When Ag3OsBr2F6 (C2/m) is calculated with DFT-r2SCAN, the magnetic moment is 0.00 μB per formula unit. When CeRhIn5 (P4/mmm) is calculated with SCAN (remark: in its own antiferromagnetic order), the magnetic moment is 0.00 μB per formula unit. When RhPtGa (Pnma) is calculated with DFT-r2SCAN, the magnetic moment is 0.32 μB per formula unit. When YIrGe (Pnma) is calculated with DFT-r2SCAN, the magnetic moment is 0.00 μB per formula unit. We ran r²SCAN+rVV10 on La3MoO6(BO3) (P63) and found that its magnetic moment is 0.00 μB per formula unit. When Mg3Nb2O8 (Cmce) is calculated with DFT-HSE06, the magnetic moment is 0.00 μB per formula unit. We ran r²SCAN+rVV10 on Ru8Te13S3 (R3) and found that its magnetic moment is 0.00 μB per formula unit. When MnCo2Al3 (P4/mmm) is calculated with AM05 (remark: other calculations of this phase find no net moment), the magnetic moment is 1.83 μB per formula unit. We ran DFT-PBEsol on Cu5CoPd3Pt (Pmm2) (remark: another spin order may be lower) and found that its magnetic moment is 2.11 μB per formula unit. We ran DFT-PBEsol on NaPd4P2 (P42/mnm) and found that its magnetic moment is 0.00 μB per formula unit. When Cr2ZrTaO8 (Cmmm) is calculated with r²SCAN+U, the magnetic moment is 5.00 μB per formula unit. When caesium tin chloride (R-3c) is calculated with r²SCAN+rVV10, the magnetic moment is 0.00 μB per formula unit. We ran vdW-DF-cx+U on K2MgCrF6 (I4/mmm) and found that its magnetic moment is 4.0 μB per formula unit. When Mn2P4O13 (C2/c) is calculated with r²SCAN+U+rVV10, the magnetic moment is 0.00 μB per formula unit. We ran r²SCAN+rVV10 on CsC7Te (R-3) and found that its magnetic moment is 0.00 μB per formula unit. When VMn4Co10Ga5 (R-3m) is calculated with DFT-r2SCAN, the magnetic moment is 0.00 μB per formula unit. We ran r²SCANh on Sr7GeNb16O32 (Cm) and found that its magnetic moment is 0.00 μB per formula unit. We ran r²SCAN+rVV10 on BiPd3Te2 (P63/mmc) and found that its magnetic moment is 0.00 μB per formula unit. When CrAu8Ag2 (P-1) is calculated with DFT-r2SCAN (remark: not the ground state), the magnetic moment is 4.17 μB per formula unit. When beta-FeB (Pnma) is calculated with DFT-PBE, the magnetic moment is 1.19 μB per formula unit. We ran HSEsol on Cs2Pt3Se4 (Fmmm) and found that its magnetic moment is 0.00 μB per formula unit. We ran DFT-r2SCAN on BaSr3Pt5 (P-62m) and found that its magnetic moment is 0.00 μB per formula unit. We ran r²SCAN+D4 on Bi2AlS2Br5 (P-1) and found that its magnetic moment is 0.00 μB per formula unit. We ran DFT-r2SCAN on Fe6SiB (P21/m) and found that its magnetic moment is 14.5 μB per formula unit. We ran DFT-PBE on Rb2ReF6 (P-3m1) (remark: other calculations of this phase find no net moment) and found that its magnetic moment is 3.00 μB per formula unit. We ran DFT-r2SCAN on Cd4O3Te (P-43m) and found that its magnetic moment is 0.00 μB per formula unit. We ran DFT-r2SCAN on SrSn2P2 (P-3m1) and found that its magnetic moment is 0.00 μB per formula unit. When Ru3Co (Immm) is calculated with DFT-r2SCAN (remark: another spin order may be lower), the magnetic moment is 4.05 μB per formula unit. We ran WC on V2AlB2 (Cmmm) and found that its magnetic moment is 0.82 μB per formula unit. When Dy2O3 (P-3m1) is calculated with r²SCAN+rVV10 (remark: 4f moments left out), the magnetic moment is 0.00 μB per formula unit. We ran DFT-r2SCAN on Fe13Ge3 (Pm-3m) and found that its magnetic moment is 33.41 μB per formula unit. We ran DFT-HSE06 on Pr2HfN2S2 (I4/mmm) (remark: another spin order may be lower) and found that its magnetic moment is 4.00 μB per formula unit.